1. FePtGe2 (space group Pmn21): r2SCAN meta-GGA net magnetic moment 0.00 μB per formula unit